We ran r2SCAN on monoclinic Zr2Ti4Cu3N3 in C2/c and found that its energy above the hull (EAH) is 46 meV/atom, its energy of cohesion is 5.76 eV/atom, its density of states at the Fermi energy is 0.62 per eV per atom, its unrenormalised electronic heat capacity coefficient is 17.5 mJ/(mol K²) and its ρ is 6.48 g/cm3. When RuCuP in Pmn21 is calculated with r2SCAN, the energy above the hull (EAH) is 44 meV/atom, the energy of cohesion is 4.90 eV/atom, the density of states at the Fermi energy is 0.21 per eV per atom, the unrenormalised electronic heat capacity coefficient is 1.44 mJ/(mol K²) and the ρ is 7.75 g/cm3. We ran r2SCAN on Na2YPaS4 in P2/m and found that its energy above the hull (EAH) is 46 meV/atom, its energy of cohesion is 4.96 eV/atom, its density of states at the Fermi energy is 0.20 per eV per atom, its unrenormalised electronic heat capacity coefficient is 3.84 mJ/(mol K²), its ρ is 4.47 g/cm3 and its formation energy with SOC is -1.900 eV/atom. We ran r2SCAN on tetragonal Ta3Mo2Fe in P4/mmm and found that its energy above the hull (EAH) is 34 meV/atom, its energy of cohesion is 6.76 eV/atom, its density of states at the Fermi energy is 0.56 per eV per atom, its unrenormalised electronic heat capacity coefficient is 7.98 mJ/(mol K²), its ρ is 13.71 g/cm3 and its formation energy with SOC is -0.138 eV/atom. When ZrTaNbN in P4mm (1 + 1 superlattice) is calculated with PBEsol+DMFT, the electronic specific-heat coefficient γ is 5.636 mJ/(mol K²). We ran r2SCAN on tetragonal Yb2Fe3Si5 in P4/mnc and found that its energy above the hull (EAH) is 0.0 meV/atom, its energy of cohesion is 4.62 eV/atom, its density of states at the Fermi energy is 0.57 per eV per atom, its unrenormalised electronic heat capacity coefficient is 13.4 mJ/(mol K²), its ρ is 7.55 g/cm3 and its formation energy with SOC is -0.500 eV/atom. When tetragonal CsYbTe4 in P4/nbm is calculated with r²SCAN+rVV10, the energy above the hull (EAH) is 0.0 meV/atom, the energy of cohesion is 3.22 eV/atom, the density of states at the Fermi energy is 0.58 per eV per atom, the unrenormalised electronic heat capacity coefficient is 8.22 mJ/(mol K²), the ρ is 6.17 g/cm3 and the formation energy with SOC is -1.047 eV/atom. When tetragonal Zr2Au in I4/mmm is calculated with r2SCAN, the energy above the hull (EAH) is 0.0 meV/atom, the energy of cohesion is 5.39 eV/atom, the density of states at the Fermi energy is 0.42 per eV per atom, the unrenormalised electronic heat capacity coefficient is 2.94 mJ/(mol K²), the ρ is 9.93 g/cm3 and the formation energy with SOC is -0.471 eV/atom. We ran r2SCAN on IrPtZnGa in F-43m and found that its energy above the hull (EAH) is 85 meV/atom, its energy of cohesion is 4.74 eV/atom, its density of states at the Fermi energy is 0.45 per eV per atom, its unrenormalised electronic heat capacity coefficient is 4.24 mJ/(mol K²), its ρ is 15.51 g/cm3 and its formation energy with SOC is -0.436 eV/atom. When orthorhombic Ba2CuO3 in Immm (under biaxial strain of -0.75% in the (001) plane) is calculated with PBEsol+DMFT, the electronic specific-heat coefficient γ is 2.022 mJ/(mol K²). When Rh4CuZnGa2 in P4/mmm (P4/mmm order with 100% unlike pairs) is calculated with PBEsol+DMFT, the electronic specific-heat coefficient γ is 11.192 mJ/(mol K²). We ran r²SCAN+rVV10 on monoclinic NaAg2OsCl8 in P2/m and found that its energy above the hull (EAH) is 40 meV/atom, its energy of cohesion is 3.11 eV/atom, its density of states at the Fermi energy is 0.20 per eV per atom, its unrenormalised electronic heat capacity coefficient is 5.6 mJ/(mol K²), its ρ is 4.18 g/cm3 and its formation energy with SOC is -0.902 eV/atom. We ran r2SCAN on orthorhombic Ti6Nb5Pd in Immm and found that its energy above the hull (EAH) is 73 meV/atom, its energy of cohesion is 5.40 eV/atom, its density of states at the Fermi energy is 1.41 per eV per atom, its unrenormalised electronic heat capacity coefficient is 39.8 mJ/(mol K²) and its ρ is 6.97 g/cm3. We ran PBEsol+DMFT on the (10-10) surface of Mg3Ir2RhGa3 in P-62m (6.3 Å film) and found that its electronic specific-heat coefficient γ is 7.659 mJ/(mol K²). When 94Nb2O5-6Ta2O5 glass (mol%) is calculated with r²SCAN+rVV10 (remark: a learned potential made the glass; the cells have voids), the vibrational entropy S_vib at 300 K is 2.39 k_B per atom and the phonon zero-point energy is 71.4 meV/atom. We ran r2SCAN on monoclinic Y5Au in C2/m and found that its energy above the hull (EAH) is 96 meV/atom, its energy of cohesion is 4.26 eV/atom, its density of states at the Fermi energy is 0.91 per eV per atom, its unrenormalised electronic heat capacity coefficient is 12.84 mJ/(mol K²), its ρ is 5.89 g/cm3 and its formation energy with SOC is -0.268 eV/atom. When the TiSi2-type RuAl2(010) surface (8.0 Å thick) is calculated with PBEsol+DMFT, the electronic specific-heat coefficient γ is 4.119 mJ/(mol K²). We ran r²SCAN+rVV10, harmonic, at constant volume on Tl2PdAs4Se8 in P-1 and found that its C_v (r2SCAN, harmonic, T = 298 K) is 358 J/(mol K). We ran r2SCAN on monoclinic Ca2Ni2Ge in C2/c and found that its energy above the hull (EAH) is 40 meV/atom, its energy of cohesion is 3.88 eV/atom, its density of states at the Fermi energy is 0.57 per eV per atom, its unrenormalised electronic heat capacity coefficient is 6.70 mJ/(mol K²) and its ρ is 4.76 g/cm3. We ran PBEsol+DMFT on L12 TiCo3 in Pm-3m (under biaxial strain of +1.2% in the (110) plane) and found that its electronic specific-heat coefficient γ is 25.700 mJ/(mol K²). When orthorhombic YMnGe2 in Cmmm is calculated with r2SCAN, the energy above the hull (EAH) is 34 meV/atom, the energy of cohesion is 4.37 eV/atom, the density of states at the Fermi energy is 0.39 per eV per atom, the unrenormalised electronic heat capacity coefficient is 3.68 mJ/(mol K²) and the ρ is 6.30 g/cm3. We ran r2SCAN on Mo2GaB in P63/mmc and found that its energy above the hull (EAH) is 97 meV/atom, its energy of cohesion is 5.33 eV/atom, its density of states at the Fermi energy is 0.48 per eV per atom, its unrenormalised electronic heat capacity coefficient is 4.56 mJ/(mol K²) and its ρ is 8.36 g/cm3. When triclinic Mg2B2O5 is calculated with r2SCAN, the vibrational entropy S_vib at T = 50 K is 2.7 J/(mol K), the vibrational entropy S_vib at T = 100 K is 17.1 J/(mol K), the vibrational entropy S_vib at T = 200 K is 64.8 J/(mol K), the vibrational entropy S_vib at T = 298 K is 111.6 J/(mol K), the vibrational entropy S_vib at T = 600 K is 225.9 J/(mol K) and the vibrational entropy S_vib at T = 1000 K is 327.6 J/(mol K). When LiTiO(AsO4) in Pnma is calculated with r2SCAN, the C_v(50 K) is 17.6 J/(mol K), the C_v(100 K) is 56.8 J/(mol K), the C_v(200 K) is 112.8 J/(mol K), the C_v(298 K) is 144.0 J/(mol K), the C_v(600 K) is 180.0 J/(mol K) and the C_v(1000 K) is 192.0 J/(mol K). When beta-SrBr2 in Fm-3m is calculated with r2SCAN, the mean linear expansion coefficient α at 300 K is 24.56 ppm/°C, the thermodynamic Grüneisen parameter γ_th at 300 K is 1.904, the C_p at 300 K is 76.56 J/(mol K) and the standard entropy at 298.15 K is 140.52 J/(mol K). When SrBr2 (P4/n) is measured, the heat capacity is 76.5 J/(mol K) (298.15 K) and the standard entropy is 135.1 J/(mol K) (298 K). When tetragonal CuGaGeS4 in I-4 is calculated with r2SCAN, the vibrational entropy S_vib at T = 50 K is 18.9 J/(mol K), the vibrational entropy S_vib at T = 100 K is 61.6 J/(mol K), the vibrational entropy S_vib at T = 200 K is 140.0 J/(mol K), the vibrational entropy S_vib at T = 298 K is 198.8 J/(mol K), the vibrational entropy S_vib at T = 600 K is 312.9 J/(mol K) and the vibrational entropy S_vib at T = 1000 K is 400.4 J/(mol K). We ran PBEsol+DMFT on rhombohedral Co3Pt3Ni in R3m and found that its electronic specific-heat coefficient γ is 109.69 mJ/(mol K²). We ran r²SCAN+rVV10 on orthorhombic Ag3TcCl8 in C222 and found that its energy above the hull (EAH) is 22 meV/atom, its energy of cohesion is 3.02 eV/atom, its density of states at the Fermi energy is 0.48 per eV per atom, its unrenormalised electronic heat capacity coefficient is 13.6 mJ/(mol K²) and its ρ is 4.01 g/cm3. We ran r2SCAN on monoclinic Nb2W3Mo2 in C2/m and found that its energy above the hull (EAH) is 18 meV/atom, its energy of cohesion is 6.94 eV/atom, its density of states at the Fermi energy is 0.45 per eV per atom, its unrenormalised electronic heat capacity coefficient is 7.35 mJ/(mol K²), its ρ is 13.49 g/cm3 and its formation energy with SOC is -0.068 eV/atom. We ran r2SCAN on hexagonal Ga2O3 in P6_3/mmc and found that its vibrational entropy S_vib at T = 50 K is 4.0 J/(mol K), its vibrational entropy S_vib at T = 100 K is 19.0 J/(mol K), its vibrational entropy S_vib at T = 200 K is 56.5 J/(mol K), its vibrational entropy S_vib at T = 298 K is 89.5 J/(mol K), its vibrational entropy S_vib at T = 600 K is 163.5 J/(mol K) and its vibrational entropy S_vib at T = 1000 K is 223.5 J/(mol K). In the lab, Ga2O3 (C2/m) shows a standard entropy of 20.23 cal/(mol K) (298 K). When hexagonal YAg2In in P6_3/mmc is calculated with r2SCAN, the energy above the hull (EAH) is 38 meV/atom, the energy of cohesion is 3.44 eV/atom, the density of states at the Fermi energy is 0.57 per eV per atom, the unrenormalised electronic heat capacity coefficient is 5.32 mJ/(mol K²) and the ρ is 7.94 g/cm3. We ran r²SCAN+rVV10 on CsRhPuS3 in P21/m and found that its energy above the hull (EAH) is 103 meV/atom, its energy of cohesion is 4.65 eV/atom, its density of states at the Fermi energy is 0.60 per eV per atom, its unrenormalised electronic heat capacity coefficient is 8.46 mJ/(mol K²), its ρ is 5.77 g/cm3 and its formation energy with SOC is -1.401 eV/atom.